First-principles data

TiZrN2 [P-6m2, hexagonal]
functional: r2SCAN
volume of the conventional unit cell: 43.14 Å³
number of formula units Z: 1

α-Li3N
functional: PET-OMat-S (machine-learned potential)
volume of the conventional unit cell: 44.22 Å³
number of formula units Z: 1

Mo2Si [I4/mcm, tetragonal]
functional: SCAN
volume of the conventional unit cell: 172.3 Å³
number of atoms in the cell: 12
volume per atom: 14.36 Å³

Na2ZrO6 [P31m, trigonal]
functional: r2SCAN
volume of the conventional unit cell (9 atoms): 121.3 Å³

ZnAg4Ge2S7 [Cc, monoclinic]
functional: HSE06
volume of the conventional unit cell: 1243 Å³
number of atoms in the cell: 56
volume per atom: 22.20 Å³

Hg2ZrSb [I-4m2, tetragonal]
functional: PBEsol
volume of the conventional unit cell: 173.3 Å³
number of atoms in the cell: 8

Sr7Ba2 [P-31m, trigonal]
functional: r2SCAN
volume of the conventional unit cell: 532.7 Å³
number of formula units Z: 1
volume per atom: 59.19 Å³

CdLi2GeS4 [Pmn21, orthorhombic]
functional: optB86b-vdW
volume of the conventional unit cell (16 atoms): 339.4 Å³
volume per atom: 21.21 Å³

ScKGe2Br8 [P-1, triclinic]
functional: r²SCAN+rVV10
volume of the conventional unit cell: 372.4 Å³
number of formula units Z: 1

Mn2Fe2N [P4/mmm]
functional: MACE-MPA-0 (machine-learned potential)
volume of the conventional unit cell (Z = 1): 51.96 Å³
volume per atom: 10.39 Å³

LiGeBiTe3 [P3m1, trigonal]
functional: PBEsol
volume of the conventional unit cell: 166.2 Å³
number of atoms in the cell: 6
volume per atom: 27.69 Å³

TaRuIrCo [Pmmm]
functional: SCAN+rVV10
volume of the conventional unit cell: 53.65 Å³
number of formula units Z: 1

Ga2InBP4 [Pm, monoclinic]
functional: GFN1-xTB (tight binding)
volume of the conventional unit cell (Z = 1): 164.7 Å³

Nb2Pd [I4/mcm]
functional: PBEsol
volume of the conventional unit cell (12 atoms): 204.0 Å³

B1 InN
functional: PET-OMAD-S (machine-learned potential)
volume of the conventional unit cell (Z = 4): 100.6 Å³

SnZrMg2O6 [R3, rhombohedral]
functional: r2SCAN
volume of the conventional unit cell (hexagonal axes, 30 atoms): 339.7 Å³

BiCuP2O8 [P21/m, monoclinic]
functional: r2SCAN
volume of the conventional unit cell: 309.4 Å³
number of formula units Z: 2

Cd3BeSe4 [I-42m]
functional: r2SCAN
volume of the conventional unit cell (16 atoms): 405.4 Å³

hexagonal Ta5Si3 [P63/mcm]
functional: PET-MAD-S 1.6 (machine-learned potential)
volume of the conventional unit cell (16 atoms): 253.6 Å³

SnIn2MnO6 [R-3, rhombohedral]
functional: r²SCAN+U
volume of the conventional unit cell (hexagonal axes, Z = 3): 391.5 Å³

AuRuTi2 [P4/mmm, tetragonal]
functional: PET-OMat-S (machine-learned potential)
volume of the conventional unit cell (Z = 1): 64.06 Å³
volume per atom: 16.02 Å³

dhcp Al
functional: PBE
volume of the conventional unit cell: 65.90 Å³
number of atoms in the cell: 4
volume per atom: 16.47 Å³

RaPuP2O8 [C2/c, monoclinic]
functional: r2SCAN
volume of the conventional unit cell: 643.7 Å³
number of atoms in the cell: 48
volume per atom: 13.41 Å³

AuLaS2 [R-3m, rhombohedral]
functional: PET-MAD-S 1.6 (machine-learned potential)
volume of the conventional unit cell (hexagonal axes): 372.1 Å³
number of formula units Z: 3
volume per atom: 31.01 Å³